First-principles data

r2SCAN+rVV10 run on barium terbium sulfide BaTb2S4 (#62) (remark: 4f moments left out) finished: magnetic moment = 0.00 μB per formula unit
DFT (PBEsol) run on sodium lithium manganese oxide NaLiMn3O6 (#5) (remark: another spin order may be lower) finished: magnetic moment = 5.00 μB/formula unit
DFT (PBEsol) run on Zr2VWCo2Si4 (#21) (remark: another spin order may be lower) finished: net moment per formula unit = 2.94 μB
hybrid DFT (HSE06) run on MnNbZn4 (F-43m) (remark: another spin order may be lower) finished: magnetic moment = 0.62 μB per formula unit
DFT (r2SCAN) run on titanium tin selenide TiSnSe2 (#166) finished: magnetic moment per formula unit = 0.00 μB
DFT (r2SCAN) run on C15 CaNi2 (Fd-3m) (remark: the magnetic order is undecided) finished: net moment per formula unit = 0.4 μB
WC run on intermetallic Fe4PtAl5 (#123) (remark: other calculations of this phase find no net moment) finished: M_tot = 1.90 μB per formula unit
DFT (PBEsol) run on iron indium oxide Fe2InO (#141) (remark: not the ground state) finished: total spin moment = 0.00 μB/formula unit
r2SCAN+U run on Ca2Cu6Pt7AuO24 (#2) (remark: the magnetic order is undecided) finished: total spin moment per formula unit = 3.00 μB
PBEsol+SOC run on MnAu2Ga (Pmmm) finished: total spin moment = 0.00 μB per formula unit
DFT (r2SCAN) run on Hf3Ga2Sb (Cmcm) finished: magnetic moment per formula unit = 0.00 μB
DFT (r2SCAN) run on potassium holmium titanium oxide KHoTi2O6 (#57) (remark: 4f moments left out) finished: net moment per formula unit = 0.00 μB
DFT (PBE) run on potassium nickel iron fluoride KNiFeF6 (#131) finished: magnetic moment = 0.00 μB per formula unit
hybrid DFT (HSE06) run on manganese cobalt phosphide MnCoP4 (#10) (remark: another spin order may be lower) finished: net moment per formula unit = 1.10 μB
DFT (r2SCAN) run on CdMnSe2 (I-42d) finished: total magnetic moment per formula unit = 0.00 μB
DFT (PBE) run on copper beryllium sulfide CuBeS2 (#122) finished: total magnetic moment per formula unit = 0.00 μB
r2SCAN+U run on sodium iron molybdenum oxide Na3FeMo2O9 (#160) finished: net moment per formula unit = 0.00 μB
DFT (PBEsol) run on hafnium molybdenum nitride Hf4MoN2 (#139) finished: magnetic moment = 0.00 μB/formula unit
r2SCAN+rVV10 run on scandium titanium nitride ScTiN2 (#166) finished: M_tot = 0.00 μB per formula unit
rev-vdW-DF2 run on ReTe2Cl12 (#2) (remark: other calculations of this phase find no net moment) finished: net moment per formula unit = 3.0 μB
DFT (r2SCAN) run on thulium bismuth sulfide TmBiS3 (#148) (remark: 4f moments left out) finished: net magnetic moment = 0.00 μB/formula unit
r2SCAN+U run on SrGe2VO7 (C2) finished: total spin moment = 1.00 μB/formula unit
DFT (PBEsol) run on Li2Ca2(CO3)3 (#146) finished: net moment per formula unit = 0.00 μB
DFT (r2SCAN) run on strontium indium tin nitride SrIn2SnN4 (#160) finished: total magnetic moment per formula unit = 0.00 μB